Calculated properties

[DFT (r2SCAN)] Ru4 Zn1 Zr3 [P4/mmm, #123]: mean ε2 over 800–2500 nm (interband only, no Drude term) = 22
[DFT (r2SCAN)] Eu1 Ge1 [Cmcm, #63]: mean ε2 over 800–2500 nm (interband only, no Drude term) = 13
[DFT (r2SCAN)] Cu2 Mn1 Rh1 [P4/mmm, #123]: mean ε2 over 800–2500 nm (interband only, no Drude term) = 35
[DFT (r2SCAN)] Ni2 Tb2 Zn1 [Immm, #71]: mean ε2 over 800–2500 nm (interband only, no Drude term) = 37
[DFT (r2SCAN)] Ag1 C1 Y2 [R-3m, #166]: mean ε2 over 800–2500 nm (interband only, no Drude term) = 8.9
[DFT (r2SCAN)] CaY4Pd15 [P4/mmm]: mean ε2 over 800–2500 nm (interband only, no Drude term) = 8.9
[DFT (r2SCAN)] Cu2 Ge4 Ta1 Zr1 [P4mm, #99]: mean ε2 over 800–2500 nm (interband only, no Drude term) = 31
[DFT (r2SCAN)] Ge2 N1 Ti2 Y2 [I4/mmm, #139]: mean ε2 over 800–2500 nm (interband only, no Drude term) = 20
[DFT (r2SCAN)] Pd1 Pt4 Y1 [P-6m2, #187]: mean ε2 over 800–2500 nm (interband only, no Drude term) = 45
[DFT (r2SCAN)] Ga3 Ir1 La3 Sn2 [P-62m, #189]: mean ε2 over 800–2500 nm (interband only, no Drude term) = 23
[DFT (r2SCAN)] Ag1 Cu1 Pt1 [P3m1, #156]: mean ε2 over 800–2500 nm (interband only, no Drude term) = 33
[DFT (r2SCAN)] Ga2 La3 Rh4 [C2/m, #12]: mean ε2 over 800–2500 nm (interband only, no Drude term) = 35
[DFT (r2SCAN)] C1 Ga1 Ta3 [Cmcm, #63]: mean ε2 over 800–2500 nm (interband only, no Drude term) = 34
[DFT (r2SCAN)] Ba2 Ga3 Si1 [P-6m2, #187]: mean ε2 over 800–2500 nm (interband only, no Drude term) = 15
[DFT (r2SCAN)] Ba3 Ga8 Pt3 [Immm, #71]: mean ε2 over 800–2500 nm (interband only, no Drude term) = 26
[DFT (r2SCAN)] Al1 Rh2 Zr1 [P4/mmm, #123]: mean ε2 over 800–2500 nm (interband only, no Drude term) = 24
[DFT (r2SCAN)] Al1 Ba2 Ge3 [Fmmm, #69]: mean ε2 over 800–2500 nm (interband only, no Drude term) = 22
[DFT (r2SCAN)] Al5 Ba4 In1 Sr1 [P-6m2, #187]: mean ε2 over 800–2500 nm (interband only, no Drude term) = 27
[r2SCAN+rVV10] In1 Mg3 Se4 [P-43m, #215]: mean ε2 over 800–2500 nm (interband only, no Drude term) = 0.28
[DFT (r2SCAN)] Hf6 In5 Zn1 [Cmmm, #65]: mean ε2 over 800–2500 nm (interband only, no Drude term) = 22
[DFT (r2SCAN)] NbVW [Imma]: mean ε2 over 800–2500 nm (interband only, no Drude term) = 33
[DFT (r2SCAN)] Ge2 La1 Nb2 [I4/mmm, #139]: mean ε2 over 800–2500 nm (interband only, no Drude term) = 21
[DFT (r2SCAN)] Ir5 Ru3 [Pmm2, #25]: mean ε2 over 800–2500 nm (interband only, no Drude term) = 60
[DFT (r2SCAN)] La3 Pt2 Sn3 [Cmcm, #63]: mean ε2 over 800–2500 nm (interband only, no Drude term) = 26